DFT results

[GFN1-xTB (tight binding)] SiGe (P-4m2): unit-cell volume = 185.0 Å³, number of formula units Z = 4
[rev-vdW-DF2] rhombohedral S: unit-cell volume (hexagonal axes, 18 atoms) = 407.5 Å³
[r2SCAN] Ba2Ru2AsP (Imma): conventional cell volume = 680.3 Å³, number of formula units Z = 4
[LDA] La-Pt-Pd compound LaPt4Pd (F-43m): cell volume = 416.8 Å³, number of atoms in the cell = 24
[LDA] Sc2GaN3 (scandium gallium nitride) (P-3m1): unit cell volume = 62.00 Å³, number of formula units Z = 1
[r2SCAN+U] Cu2Cd3(AsO4)4 (P1): cell volume V (Z = 1) = 348.5 Å³, volume per atom = 13.94 Å³
[PET-MAD-S 1.6 (machine-learned potential)] fluorite MgF2 (Fm-3m): volume of the unit cell = 118.8 Å³, number of formula units Z = 4
[PBEsol] Mg-Zr compound Mg5Zr4 (I4/mmm): unit cell volume = 399.4 Å³, number of atoms in the cell = 18, volume per atom = 22.19 Å³
[PET-OMAD-S (machine-learned potential)] NaNbS2 (sodium niobium sulfide) (P6_3/mmc): unit-cell volume (Z = 2) = 140.0 Å³
[MACE-MPA-0 (machine-learned potential)] Nb-Sn compound Nb15Sn (Pm-3m): volume of the unit cell = 293.8 Å³, number of atoms in the cell = 16
[r2SCAN+rVV10] Rb16Th8Se25 (rubidium thorium selenide) (P1): cell volume (Z = 1) = 1677 Å³, volume per atom = 34.22 Å³
[r2SCAN] Hf-Sn compound Hf2Sn (Cmmm): conventional cell volume (Z = 4) = 258.1 Å³, volume per atom = 21.51 Å³
[PET-MAD-S 1.6 (machine-learned potential)] MgCN2 (R-3m): volume of the conventional unit cell (hexagonal axes) = 130.6 Å³, number of formula units Z = 3
[OFR2] Zn2PN3 (Cmc2_1): unit-cell volume (24 atoms) = 250.6 Å³
[r2SCAN] Sc2Cr3Ge4 (scandium chromium germanide) (Pnma): cell volume = 592.9 Å³, number of atoms in the cell = 36
[PET-OMat-S (machine-learned potential)] CdTe (P63mc): unit cell volume = 436.5 Å³, number of formula units Z = 6
[rev-vdW-DF2] MgInCl3 (magnesium indium chloride) (Pm-3m): volume of the unit cell = 122.6 Å³, number of atoms in the cell = 5, volume per atom = 24.52 Å³
[r2SCAN] LaPdAu (P-62m): unit cell volume (9 atoms) = 202.8 Å³
[PET-OMat-S (machine-learned potential)] Ba2CuO3 (barium copper oxide) (Immm): conventional cell volume = 211.6 Å³, number of atoms in the cell = 12, volume per atom = 17.63 Å³
[r2SCAN] Fe2AlB2 (iron aluminum boride) (Pbam): unit cell volume = 177.6 Å³, number of formula units Z = 4
[HSE06] Mg-Sc-Rh compound MgSc2Rh (P4/mmm): cell volume V = 79.25 Å³, number of formula units Z = 1
[HSEsol] HfBr2Cl (Amm2): cell volume V (Z = 4) = 512.0 Å³
[LDA] TiGe2O6 (C222): conventional cell volume (18 atoms) = 305.1 Å³
[r2SCAN] W3Te2Se4 (Cmcm): unit cell volume = 854.3 Å³, number of formula units Z = 4